r2SCAN+rVV10 predicts that amorphous AlSiOxNy (Al:Si = 63:37, O:N = 50:50) (remark: a learned potential made the glass) has a mean Born charge of Al of 2.77 e, a mean Born charge of N of -2.32 e, a mean Born charge of O of -2.00 e and a mean Born charge of Si of 3.13 e.
r2SCAN+rVV10 predicts that ZrCr2Se8 [P-3m1] (lattice fixed to that of ZrMo2Se8) has an average DOS within approximately ±0.4 eV of the Fermi level of 0.660 states/eV per atom.
HSE06 + SOC gives electrons in the conduction band of titanium oxide sulfate (TiO(SO4)) [Pnma] a S at carrier concentration 1e+18 cm⁻³ and T = 900 K of -752 uV/K, a S at carrier concentration 1e+19 cm⁻³ and T = 900 K of -553 uV/K, a S at carrier concentration 1e+20 cm⁻³ and T = 900 K of -354 uV/K and a S at carrier concentration 1e+21 cm⁻³ and T = 900 K of -147 uV/K.
r2SCAN predicts that CeVOTe2 [C2/m] has an electronic density of states at the Fermi level N(E_F) of 0.64 per eV per atom.
r2SCAN+rVV10 predicts that AgIn2AsTe2 [I-4m2] has a lattice thermal conductivity along the most conductive direction at 300 K (BTE, r2SCAN) of 2.30 W/m-K.
r2SCAN+rVV10 predicts that BaNiF6(11-20) on a NaRhO2(10-14) substrate has a work of separation per unit area of 1.44 J m⁻², a shortest interatomic distance across the interface of 2.01 angstrom and an interface dipole Δ of 3.07 eV.
r2SCAN with the coupling to phonons predicts that Er5As4Se [Immm] has a linear specific heat coefficient γ_el (r2SCAN, incl. any SOC correction) of 4.66 mJ/(mol K²).
r2SCAN predicts that Ti4WMn5 [P4/mmm] (remark: doubtful) has an E_f of -0.11 eV per atom.
r2SCAN + SOC gives electrons in the conduction band of Bi3AlO6 [Cmc2_1] a S at carrier concentration 1e+18 cm⁻³ and T = 300 K of -622 uV/K, a S at carrier concentration 1e+19 cm⁻³ and T = 300 K of -424 uV/K, a S at carrier concentration 1e+20 cm⁻³ and T = 300 K of -230 uV/K and a S at carrier concentration 1e+21 cm⁻³ and T = 300 K of -58 uV/K.
r2SCAN + SOC gives CrMnCuAu [I-4m2] a m_L(Cr) with spins along the c direction of -0.032 μ_B.
HSE06 + SOC predicts that electrons in YBiO4 [P2/c] has a S at carrier concentration 1e+18 cm⁻³ and T = 900 K of -531 uV/K, a S at carrier concentration 1e+19 cm⁻³ and T = 900 K of -335 uV/K and a S at carrier concentration 1e+20 cm⁻³ and T = 900 K of -155 uV/K.
r2SCAN, for one domain at 0 K predicts that 27R-SiC [R3m] has an absolute c-axis piezoelectric strain coefficient d_33 of 0.2 pC/N.